Crystal & Space group & Method & Remark & Result \\
\hline
NbTiSi$_{2}$ & Amm2, No. 38 & r2SCAN+SOC & - & unit cell volume (Z = 2) 120.2 Å³ \\
AgCu2BiSe4 & I-42m & PBEsol & - & unit cell volume (16 atoms) 387.6 Å³ \\
Au2GaBO4 & I-4 & r2SCAN & - & unit cell volume 183.7 Å³; number of atoms in the cell 16; volume per atom 11.48 Å³ \\
AgInTe$_{2}$ & Pma2, No. 28 & r2SCAN+rVV10 & - & unit cell volume (16 atoms) 537.1 Å³; volume per atom 33.57 Å³ \\
Cd$_{2}$AlAsCl$_{4}$ & I4$_{1}$/a, No. 88 & r2SCAN+rVV10 & - & unit cell volume (Z = 4) 845.4 Å³; volume per atom 26.42 Å³ \\
RuNi$_{3}$GeSi$_{3}$ & Pm, No. 6 & SevenNet-l3i5 (machine-learned potential) & - & unit cell volume (Z = 1) 104.2 Å³ \\
SnSi$_{2}$Ge$_{3}$ & Cm, No. 8 & r2SCAN & - & unit cell volume 566.1 Å³; number of formula units Z 4; volume per atom 23.59 Å³ \\
Be3Zn3S5Se & P3m1 & r2SCAN & - & unit cell volume (12 atoms) 209.7 Å³ \\
HfGeSi$_{2}$O$_{8}$ & Pm, No. 6 & SevenNet-0 (machine-learned potential) & - & unit cell volume (Z = 1) 114.5 Å³ \\
CsKNaLuF$_{6}$ & I-4, No. 82 & SG4 & - & unit cell volume (Z = 2) 349.9 Å³ \\
AlIn$_{3}$SbAs$_{3}$ & R3m, No. 160 & PBE+D3 & - & unit cell volume (hexagonal axes) 700.5 Å³; number of formula units Z 3 \\
V3N2 & P63/mmc & r2SCAN & - & unit cell volume 96.40 Å³; number of formula units Z 2 \\
Ga$_{2}$B$_{5}$N$_{6}$P & R3m, No. 160 & PET-MAD-S 1.6 (machine-learned potential) & - & unit cell volume (hexagonal axes, Z = 3) 345.1 Å³; volume per atom 8.217 Å³ \\
K$_{5}$V$_{3}$F$_{20}$ & P-1, No. 2 & r2SCAN+rVV10 & - & unit cell volume 806.4 Å³; number of atoms in the cell 56 \\
SrHg3 & P63/mmc & PBEsol & - & unit cell volume (Z = 2) 209.3 Å³ \\
Cu2Sc2SeSTe2 & C2 & HISS & - & unit cell volume (16 atoms) 355.8 Å³ \\
Ga$_{2}$AlAs$_{2}$Sb & Cm, No. 8 & PBE & - & unit cell volume (12 atoms) 308.3 Å³ \\
Sc$_{5}$Ni$_{2}$RhIn$_{2}$ & P4/mbm, No. 127 & r2SCAN & - & unit cell volume (20 atoms) 379.8 Å³; volume per atom 18.99 Å³ \\
Pb$_{8}$Se$_{3}$S$_{3}$ & C2/m, No. 12 & HSE06 & - & unit cell volume 799.0 Å³; number of formula units Z 2 \\
ZnMnSnO$_{4}$ & P4$_{1}$22, No. 91 & r2SCAN & - & unit cell volume 338.0 Å³; number of formula units Z 4 \\
BaSr$_{3}$In$_{2}$O$_{6}$Cl$_{2}$ & P-42$_{1}$m, No. 113 & r2SCAN+rVV10 & - & unit cell volume (56 atoms) 984.5 Å³; volume per atom 17.58 Å³ \\
K$_{2}$PdS & P3$_{1}$21, No. 152 & HSE06 & - & unit cell volume 324.8 Å³; number of formula units Z 3 \\
α-cristobalite GeO$_{2}$ & - & MACE-MPA-0 (machine-learned potential) & - & unit cell volume (12 atoms) 193.2 Å³ \\
Na2Mn5Si4O14 & P1 & PBE+U & - & unit cell volume (25 atoms) 320.8 Å³; volume per atom 12.83 Å³ \\
NiMn & R-3m, No. 166 & PBEsol & doubtful & unit cell volume (hexagonal axes, 6 atoms) 61.76 Å³; volume per atom 10.29 Å³ \\
pyrochlore Yb$_{2}$Ti$_{2}$O$_{7}$ & - & MS2 & - & unit cell volume 1008 Å³; number of atoms in the cell 88 \\
Tl3SbO3 & P21/c & r2SCAN+rVV10 & - & unit cell volume 643.7 Å³; number of atoms in the cell 28; volume per atom 22.99 Å³ \\
PbHgI4 & P1 & r2SCAN+rVV10 & - & unit cell volume (Z = 1) 248.3 Å³ \\
defect chalcopyrite CdGa$_{2}$S$_{4}$ & I-4, No. 82 & r2SCAN+rVV10 & - & unit cell volume (Z = 2) 313.2 Å³; volume per atom 22.37 Å³ \\
TaWSi$_{4}$ & P4/nmm, No. 129 & MACE-MPA-0 (machine-learned potential) & - & unit cell volume 167.5 Å³; number of formula units Z 2 \\
CsSbO$_{3}$ & Pm-3m, No. 221 & LDA & - & unit cell volume (5 atoms) 67.88 Å³; volume per atom 13.58 Å³ \\
Rb$_{3}$KZnP$_{2}$ & R3m, No. 160 & PBEsol & - & unit cell volume (hexagonal axes, 21 atoms) 760.1 Å³ \\